First-principles data

Within r2SCAN with HSE06 band edges, the Tb/BeTe(110) contact (remark: this method failed a lab check: a barrier's change between two contacts on one III–V crystal; this method failed a lab check: a barrier's change between two nitrides or other such compounds on Si or Ge; 4f levels left out) is found to have an electron barrier of 0.869 eV and a hole barrier of 1.54 eV.
Na4Np3VS8 (R-3m) was studied in r2SCAN, where its mean Bader charge (Na) equals 0.86 e, its mean Bader charge (Np) equals 1.93 e, its mean Bader charge (V) equals 1.34 e and its mean Bader charge (S) equals -1.32 e.
Within r2SCAN, a neutral barium self-interstitial (Ba(i)) in Ba2NaO9Ta3 (P-3m1, No. 164) (30-atom simulation cell) is found to have a largest shift of a host atom of 0.749 Å.
the BeCd3Te4(100) surface (I-42m, No. 121) (15.7 Å thick film) was studied in HSE06, where its calculated band gap equals 1.43 eV.
Within r2SCAN+rVV10, ML BiOBr/Pd(111) is found to have a unrelaxed work of separation of 0.649 J/m², a spacing of 2.528 Å, a work function of the contact of 5.312 eV and a change of vacuum level on adding the sheet of -0.680 eV.
Within r2SCAN+U, BiFeO6PbTi (Imm2, No. 44) is found to have an electrons per atom (filled shells, Bi 6p) of 1.3, a band centre from the valence band top (filled shells, Bi 6p) of -3.97 eV, an electrons per atom (filled shells, Fe 3d) of 5.7, a band centre from the valence band top (filled shells, Fe 3d) of -5.69 eV, an electrons per atom (filled shells, Ti 3d) of 1.9 and a band centre from the valence band top (filled shells, Ti 3d) of -3.59 eV.
CrMg3N4 (Pmn2_1, No. 31) was studied in r2SCAN, where its formation energy equals -0.88 eV/atom.
AsCaMgPSr (Cmc2_1, No. 36) was studied in r2SCAN+rVV10 shifted to the HSE06 gap, where its refractive index at long wavelengths equals 2.72, its electronic permittivity equals 7.37, its refractive index at 589 nm equals 3.13, its birefringence at long wavelengths equals 0.020, its birefringence at 589 nm equals 0.019 and its onset of direct absorption at 1 per μm equals 2.15 eV.
Cl7K2Pu2 (Cmmm, No. 65) was studied in r2SCAN+U, where its net magnetic moment equals 1.00 μB/atom.
Within r2SCAN, Au3CuSi4Y2 (P-4m2, No. 115) is found to have an absorption of a small sphere in water (400 to 700 nm) of 13 μm²/μm³ and an absorption of a small sphere in water (700 to 1350 nm) of 5.3 μm²/μm³.
Cu4KSe3 (P4/mmm, No. 123) was studied in r2SCAN, where its reflectance (450 nm) equals 22 %, its reflectance (550 nm) equals 22 %, its reflectance (633 nm) equals 18 % and its reflectance (650 nm) equals 19 %.
Within HSE06, SiTe (R-3m, No. 166) is found to have a calculated band gap with spin-orbit coupling of 0.00 eV. Experiment gives SiTe (amorphous) an optical gap of 1.24 eV (mobility edge to mobility edge transition, pump-probe reflectivity).
Within r2SCAN with spin–orbit coupling, Al6MgO10 (Cm, No. 8) is found to have a valence spin splitting of 1 meV and a conduction spin splitting of 0.00 meV.
A neutral vacant lithium site (VLi) in CdLi2Pb (Fm-3m, No. 225) (μ_Li at the Li-rich limit) was studied in r2SCAN, where its formation energy equals 0.89 eV.
Within HSE06, AsB4P3 (P-43m, No. 215) is found to have a calculated least direct gap of 1.90 eV, a calculated band gap with spin-orbit coupling of 1.85 eV, a density of 3.64 g/cm³ and an energy above competing phases of 18 meV/atom.
Hf3N6Sc2Ta (C2/m, No. 12) was studied in r2SCAN, where its states at the Fermi level per eV per atom of its element (Sc 3d) equals 0.28, its states at the Fermi level per eV per atom of its element (Hf 5d) equals 0.29, its states at the Fermi level per eV per atom of its element (Ta 5d) equals 0.94 and its states at the Fermi level per eV per atom of its element (N 2p) equals 0.090.